First-principles data

Within GGA-PBE, NbO2I (space group No. 62) is found to have a volume of 21.7 Å³/atom.